Calculated properties

- LiBr (#194): derived from the RPA on a second structure type (on r2SCAN's orbitals) absolute RPA energy difference from the rock-salt structure 9 meV/atom